SrMg2P2 in P-3m1 / r2SCAN meta-GGA / S$_{vib}$ at 50 K 8.5 J/(mol K) / S$_{vib}$ at 100 K 35.5 J/(mol K) / S$_{vib}$ at 200 K 92.5 J/(mol K) / S$_{vib}$ at 298 K 135.0 J/(mol K) / S$_{vib}$ at 600 K 217.5 J/(mol K) / S$_{vib}$ at 1000 K 280.0 J/(mol K)